Simulation summary

1. barium manganese arsenide (BaMn2As2) (I4/mmm): HSE06+D3 volume of the unit cell (10 atoms) 227.6 Å³
2. NbVO2(PO4)2 (P4/n): r2SCAN+rVV10 volume of the unit cell (28 atoms) 316.4 Å³